First-principles data

compound & symmetry & functional & remark & result \\
\hline
BaLa$_{2}$ON$_{2}$ & Cm, #8 & r2SCAN & - & conventional cell volume 240.4 Å³; number of atoms in the cell 12 \\
BC$_{8}$N & Pc & r2SCAN+rVV10 & - & unit cell volume (80 atoms) 700.0 Å³ \\
GaSeS & P1 & r2SCAN & - & unit cell volume (Z = 2) 146.2 Å³ \\
PbCdLi$_{2}$O$_{4}$ & P2/m & r2SCAN & - & cell volume V 92.86 Å³; number of formula units Z 1 \\
Ge$_{3}$Te$_{4}$ & R-3m & HSEsol & - & cell volume V (hexagonal axes, 21 atoms) 554.2 Å³ \\
Sc5Ga3 & P63/mcm & vdW-DF-cx & - & cell volume V 327.0 Å³; number of formula units Z 2; volume per atom 20.44 Å³ \\
CsNa$_{3}$SiO$_{4}$ & C2/c, #15 & r2SCAN & - & unit cell volume (Z = 4) 522.7 Å³ \\
PdMnAs & F-43m & r2SCAN & - & unit cell volume 212.4 Å³; number of formula units Z 4; volume per atom 17.70 Å³ \\
SbTe2 & P-3m1 & r2SCAN+D4 & - & conventional cell volume 96.42 Å³; number of formula units Z 1; volume per atom 32.14 Å³ \\
Pb2Cd6Se4TeS3 & Fmm2 & PET-OMat-S (machine-learned potential) & - & cell volume V 2027 Å³; number of formula units Z 4 \\
Sr6Sn2O & P-3m1 & PBEsol & - & unit-cell volume 277.9 Å³; number of formula units Z 1 \\
Ti$_{5}$Sc & P-62m & HSE06 & - & unit cell volume 109.3 Å³; number of formula units Z 1 \\
SnCu$_{5}$ & R32 & mBEEF & - & volume of the conventional unit cell (hexagonal axes, Z = 3) 234.3 Å³; volume per atom 13.01 Å³ \\
C$_{18}$H$_{10}$Te$_{4}$ & P-1 & LDA & - & unit cell volume (Z = 1) 368.5 Å³ \\
wurtsalt ZrZnN$_{2}$ & P3m1 & r2SCAN & - & unit-cell volume 49.20 Å³; number of atoms in the cell 4 \\
RbSb & P2$_{1}$2$_{1}$2$_{1}$ & r2SCAN & - & unit cell volume 694.7 Å³; number of formula units Z 8; volume per atom 43.42 Å³ \\
ordered W$_{0.5}$Mo$_{0.5}$O$_{2}$ & Cmmm & r2SCAN+U & - & volume of the unit cell 141.4 Å³; number of atoms in the cell 12; volume per atom 11.78 Å³ \\
SnPtTe4 & C2/m & PBEsol & - & conventional cell volume (12 atoms) 327.6 Å³ \\
AlGa$_{3}$P$_{2}$Sb$_{2}$ & R3m & r2SCAN & - & unit-cell volume (hexagonal axes) 589.6 Å³; number of formula units Z 3 \\
C49 HfSi2 & Cmcm & PBE & - & conventional cell volume 196.6 Å³; number of formula units Z 4 \\
Ga$_{2}$AlS$_{3}$ & Cm & r2SCAN+D3(BJ) & - & volume of the conventional unit cell 522.1 Å³; number of atoms in the cell 24; volume per atom 21.75 Å³ \\
BaCaV$_{2}$O$_{7}$ & Pnma, #62 & r2SCAN & - & volume of the conventional unit cell 664.4 Å³; number of atoms in the cell 44 \\
HfPb$_{2}$Se$_{4}$ & I4/mmm & r2SCAN & - & conventional cell volume (Z = 2) 404.6 Å³ \\
CuHfGe & I4/mmm & r2SCAN & - & unit cell volume 190.8 Å³; number of formula units Z 4 \\
Ni$_{2}$RhFe & R-3m & PBEsol & doubtful & cell volume V (hexagonal axes) 139.3 Å³; number of atoms in the cell 12 \\
ThTlInF6 & P-6 & SCAN+rVV10 & - & conventional cell volume (Z = 1) 152.1 Å³ \\
Ag$_{2}$ScNaCl$_{6}$ & R3 & PBEsol & - & conventional cell volume (hexagonal axes) 692.8 Å³; number of formula units Z 3; volume per atom 23.09 Å³ \\
potassium gallium disulfide & I4/mcm & PET-MAD-S 1.6 (machine-learned potential) & - & volume of the unit cell 371.2 Å³; number of formula units Z 4 \\
Ru4FeAl3 & P4/mmm & PET-OMat-S (machine-learned potential) & - & volume of the conventional unit cell (Z = 1) 106.5 Å³ \\
Rb2KAuO2 & Pnnm & r2SCAN & - & volume of the conventional unit cell 287.6 Å³; number of atoms in the cell 12 \\
CdHgMg$_{2}$Se$_{4}$ & P31m & PET-OMat-S+D3(BJ) (machine-learned potential) & - & conventional cell volume 658.8 Å³; number of formula units Z 3; volume per atom 27.45 Å³ \\
Zr4S3Se2Te3 & P3m1 & SCAN+rVV10 & - & conventional cell volume 318.2 Å³; number of formula units Z 1 \\